In2GaAl2BAs6 (P1), P1 order with 55% unlike pairs; HSE (remark: doubtful: it includes the strain energy of another functional's geometry); energy relative to the Cm order with 30% unlike pairs: -0.279 meV/atom